compound, functional, HSE06-calculated position of the strongest infrared absorption line [cm^-1], band strength A of the most intense infrared absorption with the HSE06 hybrid functional [km/mol per formula unit], volume-normalized sum of all IR mode intensities calculated with HSE06 [km/mol per Å³], HSE06 IR intensity ratio I_max/ΣI [%], HSE06 maximum zone-center phonon frequency without the non-analytical term correction [cm^-1]
popovite (Cu5O2(AsO4)2), HSE06, 781, 1301, 45.93, 14, 870